Calculated properties

We ran r²SCAN on TiPt5Zn2 (P4/mmm) and found that its average volume per atom is 14.6 Å^3/atom.
When the AlAs1−xSbx (x = 0.375)/CdS1−xSex (x = 0.875) interface, strained to GaAs0.3125Sb0.6875 (110) is calculated with HSE06+SOC, the valence-band offset (AlAs0.625Sb0.375 minus CdS0.125Se0.875) is 0.935 eV, the theoretical E_g(AlAs0.625Sb0.375) is 1.515 eV and the theoretical E_g(CdS0.125Se0.875) is 1.417 eV.
We ran r²SCAN on La4Cu4O4Se3S (P4mm) (remark: signs depend on the cell's orientation) and found that its Pockels coefficient r51 is -0.59 pm/V, its Pockels coefficient r33 is -0.32 pm/V and its Pockels coefficient r13 is -0.01 pm/V.
When Mn2ErSi2 (No. 139) is calculated with MVS, the magnetization M is 1.57 Bohr magnetons per atom.